First-principles data

rhombohedral BSO4F (space group R3) by an optimally tuned hybrid (PBE-based) => excess of the minimum direct energy gap over E_g as predicted by the optimally tuned hybrid 0.08 eV, tuned fraction of short-range exact exchange 38.8 %, Wannier spread Ω of the orbital used for tuning 0.83 Å²
Pb2O3 (space group P21/c) by an optimally tuned hybrid (PBE-based, with a spin-orbit correction) => excess of the minimum direct energy gap over E_g as predicted by the optimally tuned hybrid 0.15 eV
orthorhombic SrAg2SnS4 (space group I222) by an optimally tuned hybrid (PBE-based, with a spin-orbit correction) => excess of the minimum direct energy gap over E_g as predicted by the optimally tuned hybrid 0.76 eV